DFT results

DFT (r2SCAN) gives Ag6Ga4Al2Se9S3 [P1] a unit cell volume (Z = 1) of 571.0 Å³.

DFT (r2SCAN) gives As3CdO6Rb [P3, #143] a unit cell volume of 194.7 Å³ and a number of atoms in the cell of 11.